DFT results

tetragonal AlCo<sub>2</sub>Gd<sub>2</sub>As in P4mm / PET-OMat-S (machine-learned potential) / volume of the unit cell: 115.3 Å³ / number of formula units Z: 1
hexagonal MnFrF<sub>3</sub> in P6<sub>3</sub>/mmc / r2SCAN+U / volume of the unit cell (Z = 2): 200.3 Å³
monoclinic Al<sub>4</sub>CuMg in C2/m / MACE-MPA-0 (machine-learned potential) / volume of the unit cell (Z = 2): 196.5 Å³
tetragonal PbMg<sub>3</sub>Se<sub>4</sub> in I-42m / DFT (r2SCAN) / volume of the unit cell (16 atoms): 467.8 Å³
orthorhombic AlAuSc<sub>2</sub>Ge<sub>2</sub> in Pmm2 / DFT (PBEsol) / volume of the unit cell (Z = 1): 105.6 Å³ / volume per atom: 17.60 Å³
tetragonal SnRh<sub>2</sub>Cr in I4/mmm / DFT (r2SCAN) / volume of the unit cell (Z = 2): 121.1 Å³
cubic Rh<sub>13</sub>Mn<sub>3</sub> in Im-3m / DFT (r2SCAN) / volume of the unit cell: 440.0 Å³ / number of formula units Z: 2
C11H8F7N2O3PS in Pc / r2SCAN+rVV10 / volume of the unit cell (Z = 2): 677.8 Å³
tetragonal GaAu<sub>7</sub>Sr<sub>2</sub> in P-4m2 / DFT (r2SCAN) / volume of the unit cell (Z = 1): 224.2 Å³
hexagonal InPd in P6/mmm / DFT (PBEsol) / volume of the unit cell (6 atoms): 119.5 Å³
trigonal CdS (cadmium sulphide) in P3<sub>1</sub>21 / hybrid DFT (HSE06) (remark: doubtful) / volume of the unit cell: 135.5 Å³ / number of formula units Z: 3 / volume per atom: 22.58 Å³
rhombohedral Cr<sub>2</sub>Ag<sub>6</sub>O<sub>9</sub> in R-3 / DFT (r2SCAN) / volume of the unit cell (hexagonal axes, 51 atoms): 724.7 Å³
SrN in C2/m / r2SCAN+D3(BJ) / volume of the unit cell (16 atoms): 336.5 Å³
rock salt cesium bromide / DFT (PBEsol) / volume of the unit cell (Z = 4): 373.5 Å³
monoclinic RuGa<sub>5</sub>O<sub>4</sub> in P2<sub>1</sub>/c / DFT (r2SCAN) / volume of the unit cell: 473.2 Å³ / number of atoms in the cell: 40
monoclinic TiSeS<sub>4</sub> in P2/m / rev-vdW-DF2 / volume of the unit cell (6 atoms): 120.9 Å³ / volume per atom: 20.16 Å³
cubic Mg<sub>4</sub>SO<sub>3</sub> in Pm-3m / PBE+D3(BJ) / volume of the unit cell: 92.75 Å³ / number of atoms in the cell: 8
MoPt2-type Pt<sub>2</sub>W / SCAN+rVV10 / volume of the unit cell: 88.10 Å³ / number of formula units Z: 2
tetragonal Zr<sub>3</sub>HfO<sub>8</sub> in I-42m / MACE-MPA-0 (machine-learned potential) / volume of the unit cell: 559.6 Å³ / number of formula units Z: 4
CaLaCuTe3 in P21/m / DFT (PBEsol) / volume of the unit cell: 364.2 Å³ / number of atoms in the cell: 12 / volume per atom: 30.35 Å³
BaSr2Sn3O9 in P4/mmm / DFT (PBE) / volume of the unit cell: 217.1 Å³ / number of atoms in the cell: 15 / volume per atom: 14.47 Å³
pyrite-type osmium ditelluride / PET-MAD-S 1.6 (machine-learned potential) / volume of the unit cell (Z = 4): 269.0 Å³
tetragonal Sn<sub>4</sub>SbTe<sub>3</sub> in I4/mmm / r2SCAN+rVV10 / volume of the unit cell: 490.2 Å³ / number of formula units Z: 2
monoclinic SnGe<sub>3</sub>O<sub>8</sub> in P2 / DFT (r2SCAN) / volume of the unit cell: 118.4 Å³ / number of formula units Z: 1 / volume per atom: 9.865 Å³
rhombohedral PbBrI in R3m / optB88-vdW / volume of the unit cell (hexagonal axes, Z = 3): 363.7 Å³
orthorhombic CuNb<sub>8</sub> in Fmmm / PET-OMat-S (machine-learned potential) / volume of the unit cell: 639.4 Å³ / number of atoms in the cell: 36 / volume per atom: 17.76 Å³
hexagonal AlP (aluminium phosphide) in P6<sub>3</sub>/mmc / DFT-LDA / volume of the unit cell (4 atoms): 95.42 Å³
orthorhombic MoW<sub>3</sub>S<sub>4</sub>Se<sub>4</sub> in Pmm2 / GFN1-xTB (tight binding) / volume of the unit cell (12 atoms): 215.8 Å³ / volume per atom: 17.98 Å³
2H-SiC in P63mc / AM05 / volume of the unit cell: 41.86 Å³ / number of atoms in the cell: 4
monoclinic CrMoSi<sub>2</sub> in P2<sub>1</sub> / PET-OMat-S (machine-learned potential) / volume of the unit cell (8 atoms): 107.2 Å³
triclinic Mo<sub>3</sub>Fe<sub>2</sub>NaO<sub>12</sub> in P-1 / r2SCAN+U / volume of the unit cell (Z = 2): 524.5 Å³ / volume per atom: 14.57 Å³
trigonal Zr<sub>2</sub>Mg<sub>7</sub> in P-31m / DFT (r2SCAN) / volume of the unit cell: 204.8 Å³ / number of atoms in the cell: 9 / volume per atom: 22.76 Å³